Calculated properties

Bi5HgNa6 (Cmmm)
functional: r²SCAN+rVV10
volume of the unit cell: 652.6 Å³
number of atoms in the cell: 24

Ba6S5 (C2/m)
functional: PET-OMAD-S (machine-learned potential)
volume of the unit cell: 755.7 Å³
number of formula units Z: 2
volume per atom: 34.35 Å³

lead pyrotantalate (Ima2)
functional: DFT (r2SCAN)
volume of the unit cell: 627.0 Å³
number of atoms in the cell: 44

RbLiGe (C2/m)
functional: r²SCAN+rVV10
volume of the unit cell: 423.4 Å³
number of formula units Z: 4

B3AlIn2N6 (P31m)
functional: DFT (r2SCAN)
volume of the unit cell: 116.6 Å³
number of atoms in the cell: 12

In3NPAs (Cm)
functional: TPSS
volume of the unit cell: 277.7 Å³
number of formula units Z: 2

In3MgO (Pm-3m)
functional: DFT-PBEsol
volume of the unit cell (Z = 1): 109.4 Å³

ScAlN2 (C2/m)
functional: PET-OMAD-S (machine-learned potential)
volume of the unit cell: 235.1 Å³
number of formula units Z: 6

Si2GeC (P-4m2)
functional: DFT (LDA)
volume of the unit cell (4 atoms): 59.09 Å³
volume per atom: 14.77 Å³

WTiHf2C4 (C2/m)
functional: DFT (r2SCAN)
volume of the unit cell (16 atoms): 180.0 Å³

VTiO4 (P2_1/c)
functional: DFT (LDA)
volume of the unit cell: 117.1 Å³
number of atoms in the cell: 12

beta-HGaO2
functional: MACE-MPA-0 (machine-learned potential)
volume of the unit cell (8 atoms): 65.71 Å³
volume per atom: 8.214 Å³

AlZn2Cu (Pmm2)
functional: DFT (r2SCAN)
volume of the unit cell: 54.30 Å³
number of atoms in the cell: 4

SiSbAsO7 (P6_3)
functional: SevenNet-l3i5 (machine-learned potential)
volume of the unit cell: 288.3 Å³
number of atoms in the cell: 20

NbInF8 (Cmmm)
functional: r²SCAN+rVV10
volume of the unit cell (Z = 2): 259.4 Å³
volume per atom: 12.97 Å³

ZrPb3O8 (C222)
functional: hybrid DFT (HSE06)
volume of the unit cell: 368.3 Å³
number of formula units Z: 2

InSbSe (Pnma)
functional: rev-vdW-DF2
volume of the unit cell (Z = 4): 364.1 Å³
volume per atom: 30.34 Å³

silver chromium disulfide (R3m)
functional: DFT-PBE
volume of the unit cell (hexagonal axes, 12 atoms): 221.1 Å³

Ni9Fe2Cr (P4/mmm)
functional: DFT (LDA)
volume of the unit cell (12 atoms): 123.1 Å³

Co3Ru2Si10 (I4/mmm)
functional: WC
volume of the unit cell: 406.9 Å³
number of atoms in the cell: 30

V6PN2 (P312)
functional: DFT (LDA)
volume of the unit cell: 101.2 Å³
number of formula units Z: 1

Sr4Ca4Ti3Ge5O24 (I41/a)
functional: DFT (r2SCAN)
volume of the unit cell: 2090 Å³
number of formula units Z: 4
volume per atom: 13.06 Å³

NbHf2O6 (P-3m1)
functional: DFT (r2SCAN)
volume of the unit cell: 95.61 Å³
number of atoms in the cell: 9

CuPdGe4 (R-3m)
functional: PET-OMat-S (machine-learned potential)
volume of the unit cell (hexagonal axes, Z = 3): 324.6 Å³

Ga3InPSb3 (P3m1)
functional: hybrid DFT (HSE06)
volume of the unit cell: 225.6 Å³
number of formula units Z: 1

manganese orthotellurate (R-3)
functional: DFT-PBEsol
volume of the unit cell (hexagonal axes, 60 atoms): 724.0 Å³

Zn4NiRh2 (I4/mmm)
functional: SevenNet-0 (machine-learned potential)
volume of the unit cell (14 atoms): 208.4 Å³

CdAgNaSiO4 (I-4)
functional: DFT-PBEsol
volume of the unit cell (16 atoms): 219.2 Å³
volume per atom: 13.70 Å³

ZrS2O6 (P-3m1)
functional: SevenNet-l3i5+D3(BJ) (machine-learned potential)
volume of the unit cell: 140.9 Å³
number of atoms in the cell: 9

spinel MgLu2S4
functional: hybrid DFT (HSE06)
volume of the unit cell (Z = 8): 1323 Å³

Fe4YLa3O12 (Pm)
functional: r²SCAN+U
volume of the unit cell: 240.4 Å³
number of formula units Z: 1
volume per atom: 12.02 Å³

rock salt titanium nitride (Fm-3m)
functional: OFR2
volume of the unit cell (8 atoms): 75.04 Å³